- Al3 As3 In1 P1 in Pm, point defect Vac(As)[0] (site 1 of 6), 32-atom cell, from the pure elements: HSE (remark: doubtful: it includes the strain energy of another functional's geometry) formation energy 3.53 eV
- Zn3Be2S4Se in I-4m2: SevenNet-l3i5+D3(BJ) (machine-learned potential) shear modulus (Hill average) 36.07 GPa, Young's modulus (Hill average) 94.32 GPa, elastic constant C11 137.1 GPa, elastic constant C12 35.44 GPa, elastic constant C13 68.06 GPa, elastic constant C33 118.4 GPa
- Ga1 Mn5 Si1 in P4/nmm: r²SCAN volume 13.5 Å³ per atom
- Al1 B2 Mn2 O8 Y1 in Pc: r2SCAN+U formation energy -2.85 eV per atom
- Cd2 Mg1 Pd5 in I4/mmm: r²SCAN density of states within about 0.2 eV of the Fermi level 0.218 states/eV per atom, shear modulus (Hill average) 40.06 GPa, Young's modulus (Hill average) 109.3 GPa, elastic constant C11 198.1 GPa, elastic constant C12 74.85 GPa, elastic constant C13 130.1 GPa
- Br5 Ca4 Ge1 in C2/m: r2SCAN+rVV10 states at the Fermi level per eV per atom of its element (Ca 3d) 0.17, states at the Fermi level per eV per atom of its element (Ge 4s) 0.006, states at the Fermi level per eV per atom of its element (Ge 4p) 1.63, states at the Fermi level per eV per atom of its element (Br 4p) 0.025
- Fe3Ru3Ag in P3m1: r²SCAN (remark: the magnetic order is undecided) largest atomic moment 3.06 μB, magnetisation 1.04 T, size of the spin polarisation at Fermi level 40 %, lead of parallel spins over the best other order 2 meV per magnetic atom
- Ge5 Mn3 in P-4n2: r²SCAN bulk modulus 69 GPa
- Ga1 In1 Se3 Te1 Zn1 in P1, at 300 K: r2SCAN+rVV10 lattice thermal conductivity 5.5 W/(m K), isotopically pure lattice thermal conductivity 5.6 W/(m K), lattice thermal conductivity in 100 nm grains 2.8 W/(m K), lattice thermal diffusivity 3.8 mm²/s, isochoric heat capacity 1.46 MJ/(m³ K), heat capacity weighted anharmonic linewidth percent of frequency 0.96
- Bi1 K1 P2 S6 in P2_1, electron transport: HSE06 with spin–orbit coupling highest power factor over relaxation time (300 K) 5.7 ×10¹⁰ W/(m K² s), highest power factor over relaxation time (600 K) 8.8 ×10¹⁰ W/(m K² s), highest power factor over relaxation time (900 K) 9.6 ×10¹⁰ W/(m K² s)
- hexagonal gallium(III) nitride, N(i)–C(Ga) pair: HSE binding energy (positive if they attract) (Fermi level at the valence band's top) 1.55 eV, binding energy (positive if they attract) (Fermi level at mid-gap) 2.25 eV, binding energy (positive if they attract) (Fermi level at the conduction band's bottom) 3.65 eV, binding energy (positive if they attract) (between neutral defects) 4.25 eV
- Cs3 O3 Tl1 in C2/m: r2SCAN+rVV10 electron density of states mass 0.52 m_e, effective density of conduction states at 300 K 9.3e+18 per cm³, distance to the next conduction band 1.33 eV, hole mass 5.5 m_e, hole density of states mass 6.6 m_e, effective density of valence states at 300 K 4.3e+20 per cm³
- α-NaVO3 in C2/c: r2SCAN shifted to the HSE06 gap refractive index at 589 nm (at 9° from c) 1.85, refractive index at 589 nm (along b) 1.96, refractive index at 589 nm (nearly perpendicular to the bc plane) 1.98; vs experiment: NaVO3 (β, metamunirite, Pnma): refractive index = 1.78 (at 589 nm, least principal value)
- Bi1 F6 Li1 Mn1 in P-31c: r2SCAN+U mean Bader basin volume (Li) 2.9 Å³, mean Bader basin volume (Bi) 17.6 Å³, mean Bader basin volume (Mn) 9.8 Å³, mean Bader basin volume (F) 15.1 Å³
- GeO (germanium(II) oxide) in P2_12_12_1: r2SCANh calculated band gap 1.69 eV
- Fe2 Ga3 Mn4 in I4/mmm: r²SCAN shear modulus 44 GPa, Young's modulus 115 GPa